{"formula": "ordered Sn0.5Ge0.5", "sg": "F-43m, cubic", "case": "+3% (001) biaxial strain, out-of-plane dimension fixed", "xc": "GGA-PBEsol", "density of states within about 0.2 eV of the Fermi level [states/eV per atom]": 0.076, "energy relative to the unstrained cell [meV/atom]": 16.28, "mean in-plane stress, positive in tension [GPa]": 2.931}
{"formula": "Pt3Ni2", "sg": "P-3m1, trigonal", "case": "lattice fixed to that of Al3Ni2", "xc": "GGA-PBE", "density of states within about 0.2 eV of the Fermi level [states/eV per atom]": 1.766}
{"formula": "B2 NiAl", "sg": "Pm-3m", "xc": "r²SCAN", "density of states within about 0.2 eV of the Fermi level [states/eV per atom]": 0.404, "mean Fermi velocity [10⁵ m/s]": 7.158}
{"formula": "dibarium nitride", "sg": "R-3m, rhombohedral", "case": "+2.4% (0001) biaxial strain", "xc": "r²SCAN", "density of states within about 0.2 eV of the Fermi level [states/eV per atom]": 0.469, "mean Fermi velocity [10⁵ m/s]": 3.432, "Drude plasma energy (mean over directions) [eV]": 2.126, "Drude plasma energy (in the basal plane) [eV]": 2.582, "Drude plasma energy (along c) [eV]": 0.471, "resistivity times mean free path, ρλ (mean over directions) [10⁻¹⁶ Ω m²]": 43.58}